CuAl2O4 spinel, uniaxial strain ε = +0.5% along [001]; r²SCAN; D(E) averaged from about 0.4 eV below to about 0.4 eV above EF: 0.408 states/eV per atom; spin polarisation of the electronic states near the Fermi level: -96.72 %; max. atomic spin moment ms: 0.668 Bohr magnetons; strain energy Es: -0.449 meV per atom; uniaxial tensile stress (negative in compression): -1.328 GPa
damiaoite (PtIn2), W_{Pt}, 1 out of 8; r²SCAN; D(E) averaged from about 0.4 eV below to about 0.4 eV above EF: 0.433 states/eV per atom
Nb2Re2S5Te3 (space group P3m1, trigonal); HSE06+D3(BJ); D(E) averaged from about 0.4 eV below to about 0.4 eV above EF: 0.566 states/eV per atom
ZrTi3Ge2 (space group Fmm2, orthorhombic); HSE06; D(E) averaged from about 0.4 eV below to about 0.4 eV above EF: 0.757 states/eV per atom